Simulation summary

Calculations on C8H9BrOS [P-1] with r2SCAN+rVV10 yield an elastic stiffness C11 of 19.1 GPa, an elastic stiffness C12 of 5.0 GPa, an elastic stiffness C13 of 10.8 GPa, an elastic stiffness C22 of 19.9 GPa, an elastic stiffness C23 of 12.7 GPa and an elastic stiffness C33 of 19.5 GPa.